First-principles data

tetragonal RbTlCl2 [No. 123]
functional: r2SCAN+rVV10 shifted to the HSE06 gap
RI at 589 nm (polarization ⊥ c): 2.04
real part of the refractive index for E ∥ c at 589 nm: 2.05

hexagonal bismuth [No. 194], neutral Bi_i, 32-atom supercell, elemental reference states
functional: DFT (r2SCAN)
formation energy: 0.77 eV

orthorhombic silver hydrosulfide [No. 39]
functional: r2SCAN+rVV10
vib. free energy (50 K): 91 meV atom⁻¹
vib. free energy (100 K): 86 meV atom⁻¹
vib. free energy (200 K): 66 meV atom⁻¹
vib. free energy (298 K): 38 meV atom⁻¹
vib. free energy (600 K): -82 meV atom⁻¹
vib. free energy (1000 K): -294 meV atom⁻¹

NaLiMnCl6 [P312]
functional: r2SCAN+U
magnetization: 0.17 T

KAlSb4 [Pnma]
functional: r2SCAN+rVV10
K-site Vzz: 0.30 ×10²¹ V/m²
ηQ(K): 0.83
K quadrupolar coupling constant CQ (absolute value): 0.443 MHz
highest-frequency K NQR line: 0.246 MHz
Al-site Vzz: 0.22 ×10²¹ V/m²
ηQ(Al): 0.20

tetragonal bismuth oxyselenide (101) on top of orthorhombic tin monosulfide (100)
functional: r2SCAN+rVV10
ideal work of separation: 0.48 J m⁻²
shortest nearest-neighbour distance across the interface: 2.21 Å

ZrCrB [P4/nmm]
functional: DFT (r2SCAN)
mean net atomic charge of Zr from Bader analysis: 1.28 e
mean net atomic charge of Cr from Bader analysis: 0.39 e
mean net atomic charge of B from Bader analysis: -1.63 e

orthorhombic BaAg2TeSe4 [No. 23]
functional: r2SCAN+rVV10
average volume of silver atoms by Bader partitioning: 22.7 Å^3
average volume of barium atoms by Bader partitioning: 27.7 Å^3
average volume of tellurium atoms by Bader partitioning: 26.1 Å^3
average volume of selenium atoms by Bader partitioning: 31.9 Å^3